* CuPt-ordered In2PAs [R3m]: GFN1-xTB (tight binding) unit cell volume (hexagonal axes) 326.8 Å³, number of formula units Z 3